## Rh₅Pt₄ (3 0 1) surface in #139
r2SCAN results
surface energy σ: 1.9 J m⁻²

## ZnGaAlGeN4 in Pc, (210) surface
r2SCAN results
surface energy σ: 2.0 J m⁻²